cubic titanium aluminide (Fd-3m, No. 227); vdW-DF2; average volume per atom 16.9 Å³ per atom